DFT results

Calculations on cubic gallium arsenide (110) grown on tetragonal BST50(100) [perovskite (110)] with r2SCAN+rVV10 yield an interfacial work of separation of 0.60 J m⁻², a minimum distance across the interface d_min of 1.96 Å and an interface dipole of 1.15 eV.

With PBEsol, we obtain for the (110) surface of Ti3InAl2 [P4/mmm] (4.0 Å film) a surface energy of 1.7 J m⁻².

Calculations on Pd8AuGe2 [Immm] with r²SCAN yield an electron occupation of the 4p subshell per germanium atom of 2.6 and a centre of gravity of the occupied Ge 4p states with respect to the Fermi energy of -4.31 eV.

Calculations on NiAl2Cu3 [Pmmm] with PBEsol yield an average DOS within approximately ±0.2 eV of the Fermi level of 0.295 states/eV per atom, a shear modulus (VRH average) of 59.67 GPa, a Young's modulus (Voigt–Reuss–Hill average) of 159.1 GPa, a Poisson's ratio (Voigt–Reuss–Hill average) of 0.333, a polycrystalline longitudinal elastic wave velocity vl of 5.815 km/s and a transverse acoustic velocity vT in polycrystalline form of 2.910 km/s.